Computed values

1. AgO₄VY [#129]: r2SCAN net magnetic moment 0.27 μB per formula unit
2. HN₂PTh₂ [#63]: r2SCAN+D4 magnetic moment per formula unit 0.00 μB